Simulation summary

Calculations on B20 PtAl with DFT (PBEsol) yield a cell volume V of 115.1 Å³, a number of atoms in the cell of 8 and a volume per atom of 14.39 Å³.